DFT results

compound, space group, system, theory, result
Mg3MoN4, Pmn21, "neutral point defect V_{N}, 2a position, fractional coordinates 0, 0.83, 0.14, nitrogen-rich environment", r2SCAN, unrelaxed formation energy 3.89 eV; change of net moment 1 μB
Sr2Ca6Rh, Fm-3m, -, r2SCAN, field gradient Vzz (Sr) 0.00 ×10²¹ V/m²; field gradient Vzz (Ca) -1.97 ×10²¹ V/m²; field gradient's asymmetry (Ca) 0.00; quadrupole coupling size (Ca) 1.94 MHz; highest NQR line (Ca) 0.416 MHz; field gradient Vzz (Rh) 0.00 ×10²¹ V/m²